Formula, Symmetry, Case, Method, Remark, Calculated band gap [eV], lab value
monoclinic As2GdNaO7, C2, -, HSE, -, 5.7, -
tetragonal CaMg30NiO32, P4/mmm, -, HSE, -, 5.6, -
InSb2Se, -, "sheet, two layers, parallel, Sb over Se", DFT-LDA, -, 0.0, -
monoclinic MgO6P2, C2/c, -, HSE, -, 7.7, -
CoGa3, P42/mnm, -, r²SCAN, -, 0.0, "band gap = 0 eV (tetragonal, a metal, no gap)"
tetragonal O4RbRe, I41/a, (100) in-plane biaxial strain of +2%, HSE, -, 5.8, -
orthorhombic S2Sc4Sn, Cmcm, -, r²SCAN, -, 0.0, -
orthorhombic Cu2HgSSe3Si, Pmn21, -, r²SCAN, -, 0.4, -
Pd6AuZn2, -, "(010) film, about 11 Å thick ({001} on the underlying tetragonal axes), with Ni for the outermost Pd", HSE, -, 0.0, -
trigonal Cl2GeNd2, P-3m1, -, HSE, 4f levels left out, 0.4, -
rhombohedral AlAu2InO4, R-3m, -, HISS, -, 1.9, -
rhombohedral Cl6HfNa2, R-3, -, HSE, -, 5.5, -